According to r²SCAN, K2SrP2O6 (C2/m) has a constant-volume heat capacity at 50 K of 56 J/(mol K), a constant-volume heat capacity at 100 K of 117 J/(mol K), a constant-volume heat capacity at 200 K of 173 J/(mol K), a constant-volume heat capacity at 298 K of 202 J/(mol K), a constant-volume heat capacity at 600 K of 246 J/(mol K) and a constant-volume heat capacity at 1000 K of 263 J/(mol K).

At the PBEsol+DMFT level, tetragonal Ca1 Co1 Fe1 Ge2 (I-4m2, no. 119) shows a Sommerfeld coefficient γ of 12.775 mJ/(mol K²).

At the r²SCAN level, Al5O6(BO3) (Cmc21) shows a constant-volume heat capacity at 50 K of 12 J/(mol K), a constant-volume heat capacity at 100 K of 58 J/(mol K), a constant-volume heat capacity at 200 K of 158 J/(mol K), a constant-volume heat capacity at 298 K of 226 J/(mol K), a constant-volume heat capacity at 600 K of 320 J/(mol K) and a constant-volume heat capacity at 1000 K of 352 J/(mol K).

According to r²SCAN, tetragonal B2 Ga1 Ni5 Sc2 (P4/mbm, no. 127) has an E above hull of 53 meV per atom, an E_coh of 5.18 eV atom⁻¹, a total density of states (TDOS) at E_F of 0.66 per eV per atom, an unrenormalized Sommerfeld coefficient γ_0 of 15.5 mJ/(mol K²) and a mass density of 6.85 g/cm^3.

According to PBEsol+DMFT, tetragonal O4 Ti3 (I4/mmm, no. 139) has a Sommerfeld coefficient γ of 6.559 mJ/(mol K²).

According to r²SCAN, Mg2Pd8P (P4/mmm) has an E above hull of 6 meV per atom, an E_coh of 4.15 eV atom⁻¹, a total density of states (TDOS) at E_F of 0.44 per eV per atom, an unrenormalized Sommerfeld coefficient γ_0 of 11.3 mJ/(mol K²) and a mass density of 9.29 g/cm^3.

According to r²SCAN, orthorhombic Co1 Ni1 Zr6 (Amm2, no. 38) has an E above hull of 14 meV per atom, an E_coh of 5.62 eV atom⁻¹, a total density of states (TDOS) at E_F of 0.95 per eV per atom, an unrenormalized Sommerfeld coefficient γ_0 of 17.92 mJ/(mol K²) and a mass density of 6.97 g/cm^3.

At the r²SCAN level, hexagonal Ga1 Hf5 Sn3 (P63/mcm, no. 193) shows a phonon entropy at 50 K of 45.0 J/(mol K), a phonon entropy at 100 K of 134.1 J/(mol K), a phonon entropy at 200 K of 265.5 J/(mol K), a phonon entropy at 298 K of 351.0 J/(mol K), a phonon entropy at 600 K of 504.9 J/(mol K) and a phonon entropy at 1000 K of 618.3 J/(mol K).

According to r²SCAN, orthorhombic Al5 La3 (Cmcm, no. 63) has an E above hull of 71 meV per atom, an E_coh of 4.17 eV atom⁻¹, a total density of states (TDOS) at E_F of 0.64 per eV per atom, an unrenormalized Sommerfeld coefficient γ_0 of 12.08 mJ/(mol K²) and a mass density of 4.37 g/cm^3.

According to r²SCAN, monoclinic Ir1 O6 Sr2 Ti1 (C2/m, no. 12) has an E above hull of 0.0 meV per atom, an E_coh of 5.90 eV atom⁻¹, a total density of states (TDOS) at E_F of 0.28 per eV per atom, an unrenormalized Sommerfeld coefficient γ_0 of 6.6 mJ/(mol K²), a mass density of 7.04 g/cm^3 and a formation energy with SOC of -2.674 eV atom⁻¹.

At the r²SCAN level, tetragonal Pt5 Ru3 (P4/mmm, no. 123) shows an E above hull of 51 meV per atom, an E_coh of 5.89 eV atom⁻¹, a total density of states (TDOS) at E_F of 1.19 per eV per atom, an unrenormalized Sommerfeld coefficient γ_0 of 22.48 mJ/(mol K²), a mass density of 18.15 g/cm^3 and a formation energy with SOC of 0.024 eV atom⁻¹.

According to r²SCAN, tetragonal Ga3 Ir1 Sc4 (P4/mmm, no. 123) has an E above hull of 29 meV per atom, an E_coh of 4.73 eV atom⁻¹, a total density of states (TDOS) at E_F of 0.43 per eV per atom, an unrenormalized Sommerfeld coefficient γ_0 of 8.16 mJ/(mol K²), a mass density of 6.66 g/cm^3 and a formation energy with SOC of -0.759 eV atom⁻¹.

At the r²SCAN level, tetragonal Bi1 Ga1 Pd2 Zr2 (I-42d, no. 122) shows a constant-volume heat capacity at 50 K of 47.4 J/(mol K), a constant-volume heat capacity at 100 K of 103.8 J/(mol K), a constant-volume heat capacity at 200 K of 135.6 J/(mol K), a constant-volume heat capacity at 298 K of 142.8 J/(mol K), a constant-volume heat capacity at 600 K of 148.2 J/(mol K) and a constant-volume heat capacity at 1000 K of 148.8 J/(mol K).

At the r²SCAN level, monoclinic Ga4 La3 Ni2 (C2/m, no. 12) shows an E above hull of 65 meV per atom, an E_coh of 4.22 eV atom⁻¹, a total density of states (TDOS) at E_F of 0.42 per eV per atom, an unrenormalized Sommerfeld coefficient γ_0 of 8.82 mJ/(mol K²) and a mass density of 6.95 g/cm^3.

At the r²SCAN level, orthorhombic Al5 Co6 Si1 (Cmmm, no. 65) shows a phonon entropy at 50 K of 6 J/(mol K), a phonon entropy at 100 K of 43 J/(mol K), a phonon entropy at 200 K of 155 J/(mol K), a phonon entropy at 298 K of 248 J/(mol K), a phonon entropy at 600 K of 440 J/(mol K) and a phonon entropy at 1000 K of 589 J/(mol K).

According to r²SCAN, rhombohedral Au1 La2 Zn16 (R3m, no. 160) has an E above hull of 5 meV per atom, an E_coh of 2.15 eV atom⁻¹, a total density of states (TDOS) at E_F of 0.28 per eV per atom, an unrenormalized Sommerfeld coefficient γ_0 of 12.3 mJ/(mol K²), a mass density of 8.08 g/cm^3 and a formation energy with SOC of -0.323 eV atom⁻¹.

According to r²SCAN, beta-osmium tetraphosphide (OsP4) has a constant-volume heat capacity at 50 K of 10.0 J/(mol K), a constant-volume heat capacity at 100 K of 36.5 J/(mol K), a constant-volume heat capacity at 200 K of 80.0 J/(mol K), a constant-volume heat capacity at 298 K of 100.0 J/(mol K), a constant-volume heat capacity at 600 K of 117.5 J/(mol K) and a constant-volume heat capacity at 1000 K of 122.0 J/(mol K).

At the GGA-PBEsol level, rhombohedral B2 Ba2 Mg1 O6 (R-3m, no. 166) shows a lowest Γ-point phonon frequency excluding acoustic modes (imaginary reported as negative) of 59.54 cm^-1, an isotropically averaged linear thermal expansion coefficient (TEC) at room temperature of 14.17 ×10⁻⁶ K⁻¹, a Grüneisen parameter at room temperature of 1.605, an isobaric heat capacity C_p at room temperature of 195.0 J/(mol K) and a S_298.15 of 215.9 J/(mol K).

According to PBEsol+DMFT, Sc2FeCo3 (R-3m) (+0.8% biaxial strain in the (0001) plane) has a Sommerfeld coefficient γ of 48.078 mJ/(mol K²).

At the PBEsol+DMFT level, orthorhombic Ti1 W2 (Cmme, no. 67) shows a Sommerfeld coefficient γ of 7.986 mJ/(mol K²).

At the r²SCAN level, orthorhombic Er1 Ge1 Rh1 (Pnma, no. 62) shows an E above hull of 0.0 meV per atom, a total density of states (TDOS) at E_F of 0.37 per eV per atom, an unrenormalized Sommerfeld coefficient γ_0 of 2.64 mJ/(mol K²) and a mass density of 10.43 g/cm^3.

According to r²SCAN+rVV10, amorphous Se0.77In0.15Te0.08 (remark: a learned potential made the glass) has a vibrational entropy S_vib at room temperature of 5.35 k_B per atom and a zero-point energy (ZPE) of 22.9 meV per atom.

At the r²SCAN level, orthorhombic Co1 Hf1 Si3 (Cmmm, no. 65) shows an E above hull of 35 meV per atom, an E_coh of 5.57 eV atom⁻¹, a total density of states (TDOS) at E_F of 0.26 per eV per atom, an unrenormalized Sommerfeld coefficient γ_0 of 3.05 mJ/(mol K²), a mass density of 7.32 g/cm^3 and a formation energy with SOC of -0.546 eV atom⁻¹.

At the r²SCAN level, orthorhombic La3 N1 S3 (Pnma, no. 62) shows a constant-volume heat capacity at 50 K of 46.9 J/(mol K), a constant-volume heat capacity at 100 K of 101.5 J/(mol K), a constant-volume heat capacity at 200 K of 145.6 J/(mol K), a constant-volume heat capacity at 298 K of 159.6 J/(mol K), a constant-volume heat capacity at 600 K of 170.8 J/(mol K) and a constant-volume heat capacity at 1000 K of 172.9 J/(mol K).